{"formula": "hexagonal Pd₃Ti₃GeSi₂", "sg": "P6̄2m", "xc": "GGA-PBE", "cell volume V (9 atoms) [Å³]": 138.1, "volume per atom [Å³]": 15.35}
{"formula": "tetragonal MnBa₃O₅", "sg": "I4/mcm", "xc": "GGA-PBE", "volume of the conventional unit cell (36 atoms) [Å³]": 634.3, "volume per atom [Å³]": 17.62}
{"formula": "cubic AgTl", "sg": "Pm3̄m", "xc": "MACE-MPA-0 (machine-learned potential)", "volume of the unit cell [Å³]": 47.51, "number of atoms in the cell": 2}
{"formula": "tetragonal TaNb₄N₅", "sg": "I4/mmm", "xc": "PET-OMat-S (machine-learned potential)", "unit cell volume [Å³]": 220.9, "number of formula units Z": 2, "volume per atom [Å³]": 11.04}